First-principles data

| Formula | Symmetry | System | Functional | Remark | Result |
|---|---|---|---|---|---|
| α-CaSiN₂ | - | sulfur at the nitrogen position (SN), 8c site (0.15, 0.72, 0.04) | HSE06 | - | transition level above valence band (+1/-1) 3.97 eV; transition level below conduction band (+1/-1) 0.78 eV |
| AuBSe2 | I-42d | - | AM05 | - | median energy of the optical transitions 3.576 eV |
| (100) La₃CrN₅ surface | I4/mcm | terminated by La over 2 N | r2SCAN | The ionisation energy lies outside the usual range, so it may be wrong | surface energy 1.1 J/m2 |
| C₁₅H₉BrCrO₃ | P1̄ | - | HSE06 | - | calculated least direct gap 3.73 eV; calculated band gap with spin-orbit coupling 3.69 eV |
| Ba₅Zn₄In | P4/mmm | - | r2SCAN | - | field gradient Vzz (In) -7.38 ×10²¹ V/m²; field gradient's asymmetry (In) 0.00; quadrupole coupling size (In) 138 MHz; highest NQR line (In) 23.0 MHz |
| C₁₈H₂₄K₂O₈S₂ | P1̄ | - | r2SCAN+rVV10 | - | electrons per atom (filled shells, O 2p) 4.9; band centre from the valence band top (filled shells, O 2p) -2.73 eV; electrons per atom (filled shells, S 3p) 1.5; band centre from the valence band top (filled shells, S 3p) -6.16 eV |
| ZnCo4O8 | C2/m | - | r2SCAN+U | - | electron mass (along b) 3.8 m_e; electron mass (at 16° from the normal to the bc plane) 8.0 m_e; electron mass (at 16° from c) 14 m_e |
| BaSb₂O₆ | P3̄1m | - | derived from diffusion Monte Carlo on cohesion (with LDA's fixed nodes) and from the RPA on formation and cohesion (on r2SCAN's orbitals) | - | shortfall of the RPA's cohesive energy 0.26 eV per atom |
| Ba₄NiO₆ | R3̄c | temperature: 300 | Boltzmann equation in PET-MAD, on a structure that the potential relaxed and DFT didn't | - | mean lattice thermal conductivity at 300 K by the Boltzmann equation in a learned potential 2.14 W/(m K); lattice thermal conductivity in its best direction at 300 K by the Boltzmann equation in a learned potential 2.26 W/(m K); lattice thermal conductivity in its worst direction at 300 K by the Boltzmann equation in a learned potential 2.08 W/(m K); ratio of the best direction's lattice thermal conductivity to the worst's at 300 K by the Boltzmann equation in a learned potential 1.09; mean lattice thermal conductivity with one isotope of each element at 300 K by the Boltzmann equation in a learned potential 2.14 W/(m K); mean width of the phonons, as a share of their frequency, at 300 K by the Boltzmann equation in a learned potential 3.38 % |
| Y₂NiSi₃ | Fmmm | - | r2SCAN | - | nearest neighbours (Ni–Si) 2.21 Å; nearest neighbours (Y–Si) 3.04 Å |
| ordered GeSe₀.₅S₀.₅ | P2₁/m | p-type transport | HSE06 + spin-orbit coupling | - | Seebeck coefficient at 300 K (doping 1e+18 per cm³) 544 μV/K; Seebeck coefficient at 300 K (doping 1e+19 per cm³) 349 μV/K; Seebeck coefficient at 300 K (doping 1e+20 per cm³) 177 μV/K; Seebeck coefficient at 300 K (doping 1e+21 per cm³) 54 μV/K |
| BaZn₃V₂O₈(OH)₂ | R3̄m | vanadium monovacancy (v_V), growth conditions giving the lowest defect formation energy | r2SCAN with HSE06 band edges | By its imaginary polar vibration the perfect crystal would distort at 0 K, and these numbers are for the undistorted form | formation energy with Fermi level at valence band top (charge -5) 19.99 eV |
| (103) BaZnGa₃ surface | I4mm | - | r2SCAN | - | surface energy 0.8 J/m2 |
| Na3Ca2BiO6 | Fddd | - | r2SCAN | - | mean Bader basin volume (Na) 8.3 Å³; mean Bader basin volume (Ca) 11.6 Å³; mean Bader basin volume (Bi) 12.9 Å³; mean Bader basin volume (O) 16.5 Å³ |
| CsNdHgSe₃ | Cmcm | - | r2SCAN+rVV10 | - | formation energy -1.5 eV/atom |
| Al₀.₆₂₂Ga₀.₃₇₈Sb | F4̄3m | random solid solution | r2SCAN+rVV10 | - | mean nearest neighbour distances (Ga–Sb) 2.65 Å; mean nearest neighbour distances (Al–Sb) 2.66 Å |
| ScPtIn4 | Cmcm | - | r2SCAN | - | unscreened plasma energy of free electrons 3.93 eV; least unscreened plasma energy over polarisations 2.92 eV; lowest plasmon 12.19 eV; plasmonic quality −ε1/ε2 at 633 nm 0.08; sunlight absorbed by an opaque piece 36 %; daylight through a 10 nm film 14 % |
| Cs₂LaAcO₄ | P2/m | - | r2SCAN shifted to the HSE06 gap | - | refractive index at 589 nm (perpendicular to the ab plane) 1.90; refractive index at 589 nm (along b) 1.95; refractive index at 589 nm (along a) 1.96 |
| MgSe₂O₅ | Pbcn | lithium at the magnesium position (LiMg), growth conditions giving the lowest defect formation energy | r2SCAN with HSE06 band edges | further charges may be stable | formation energy with Fermi level at valence band top (charge -1) 2.05 eV |
| Al₂TiO₄ | Fd3̄m | - | r2SCAN+U | - | volume 10 Å³/atom |
| Ag6ZnGa | P-1 | - | r2SCAN | - | states at the Fermi level 0.37 per eV per atom |
| Hf₄C₃N | R3̄m | - | r2SCAN | - | field gradient Vzz (N) -0.96 ×10²¹ V/m²; field gradient's asymmetry (N) 0.00; quadrupole coupling size (N) 0.476 MHz; highest NQR line (N) 0.357 MHz |
| Al₂CO | P4̄m2 | absolute temperature 600 K | r2SCAN | - | frequency below which heat is carried in 100 nm grains (50%) 225 cm-1; frequency below which heat is carried in 100 nm grains (90%) 380 cm-1 |
| Ba₂ZnSbN | P2₁/m | absolute temperature 300 K | r2SCAN+rVV10 | - | cubic forces at classical thermal displacements percent of harmonic 21; four phonon percent of heat carrying phonons scattering 10; tunnelling percent of conductivity 5 |